Calculated properties

With r²SCAN+rVV10, we obtain for trigonal Cs3PbCd2Cl9 in P-3m1, trigonal an average volume of cesium atoms by Bader partitioning of 39.0 Å^3, an average volume of lead atoms by Bader partitioning of 22.3 Å^3, an average volume of cadmium atoms by Bader partitioning of 15.4 Å^3 and an average volume of chlorine atoms by Bader partitioning of 32.0 Å^3. With r²SCAN, we obtain for orthorhombic Y2PdCu3 in Pmm2, orthorhombic an average volume of yttrium atoms by Bader partitioning of 15.6 Å^3, an average volume of palladium atoms by Bader partitioning of 24.0 Å^3 and an average volume of copper atoms by Bader partitioning of 19.0 Å^3. Calculations on Mg2Ag5Al in Pbam with r²SCAN yield an average volume of magnesium atoms by Bader partitioning of 6.0 Å^3, an average volume of silver atoms by Bader partitioning of 22.6 Å^3 and an average volume of aluminum atoms by Bader partitioning of 12.3 Å^3. With r²SCAN, we obtain for cubic V6MnSi in Pm-3, cubic an average volume of vanadium atoms by Bader partitioning of 11.5 Å^3, an average volume of manganese atoms by Bader partitioning of 15.7 Å^3 and an average volume of silicon atoms by Bader partitioning of 17.8 Å^3. With r²SCAN, we obtain for tetragonal FeRh5Pd2 in I4/mmm, tetragonal an average volume of iron atoms by Bader partitioning of 9.7 Å^3, an average volume of rhodium atoms by Bader partitioning of 14.5 Å^3 and an average volume of palladium atoms by Bader partitioning of 14.4 Å^3. With r²SCAN, we obtain for orthorhombic Cu2ZrGe in Cmcm, orthorhombic an average volume of copper atoms by Bader partitioning of 14.2 Å^3, an average volume of zirconium atoms by Bader partitioning of 14.3 Å^3 and an average volume of germanium atoms by Bader partitioning of 17.8 Å^3. With r²SCAN, we obtain for monoclinic Ti2Nb3Mo2 in C2/m, monoclinic an average volume of titanium atoms by Bader partitioning of 11.7 Å^3, an average volume of niobium atoms by Bader partitioning of 18.6 Å^3 and an average volume of molybdenum atoms by Bader partitioning of 19.6 Å^3. With r²SCAN, we obtain for Ni2RhPt in I4/mmm an average volume of nickel atoms by Bader partitioning of 10.1 Å^3, an average volume of rhodium atoms by Bader partitioning of 14.2 Å^3 and an average volume of platinum atoms by Bader partitioning of 16.6 Å^3. Calculations on orthorhombic LaNiGeSi in Cmcm, orthorhombic with r²SCAN yield an average volume of lanthanum atoms by Bader partitioning of 21.0 Å^3, an average volume of nickel atoms by Bader partitioning of 14.8 Å^3, an average volume of germanium atoms by Bader partitioning of 22.8 Å^3 and an average volume of silicon atoms by Bader partitioning of 15.7 Å^3. Calculations on tetragonal Sc2TiGa9 in P4/mmm, tetragonal with r²SCAN yield an average volume of scandium atoms by Bader partitioning of 11.1 Å^3, an average volume of titanium atoms by Bader partitioning of 11.4 Å^3 and an average volume of gallium atoms by Bader partitioning of 18.1 Å^3. Calculations on tetragonal Ru2AlB2 in I4/mmm, tetragonal with r²SCAN yield an average volume of ruthenium atoms by Bader partitioning of 17.4 Å^3, an average volume of aluminum atoms by Bader partitioning of 5.5 Å^3 and an average volume of boron atoms by Bader partitioning of 6.7 Å^3. Calculations on tetragonal CaAgCl4 in I4_1md, tetragonal with r²SCAN+rVV10 yield an average volume of silver atoms by Bader partitioning of 16.6 Å^3, an average volume of calcium atoms by Bader partitioning of 13.2 Å^3 and an average volume of chlorine atoms by Bader partitioning of 31.9 Å^3. Calculations on triclinic Co2HTeO6 in P1, triclinic with r²SCAN+U yield an average volume of cobalt atoms by Bader partitioning of 9.2 Å^3, an average volume of hydrogen atoms by Bader partitioning of 2.1 Å^3, an average volume of tellurium atoms by Bader partitioning of 8.7 Å^3 and an average volume of oxygen atoms by Bader partitioning of 12.9 Å^3. With r²SCAN, we obtain for rhombohedral La4Mg3Al in R-3m, rhombohedral an average volume of lanthanum atoms by Bader partitioning of 30.6 Å^3, an average volume of magnesium atoms by Bader partitioning of 27.6 Å^3 and an average volume of aluminum atoms by Bader partitioning of 37.8 Å^3. Calculations on cubic SrCaFeSnO6 in F-43m, cubic with r²SCAN+U yield an average volume of strontium atoms by Bader partitioning of 15.7 Å^3, an average volume of calcium atoms by Bader partitioning of 12.8 Å^3, an average volume of iron atoms by Bader partitioning of 6.5 Å^3, an average volume of tin atoms by Bader partitioning of 9.1 Å^3 and an average volume of oxygen atoms by Bader partitioning of 13.0 Å^3. Calculations on SrPt2Zn3 in P6/mmm with r²SCAN yield an average volume of strontium atoms by Bader partitioning of 17.6 Å^3, an average volume of platinum atoms by Bader partitioning of 23.7 Å^3 and an average volume of zinc atoms by Bader partitioning of 15.1 Å^3.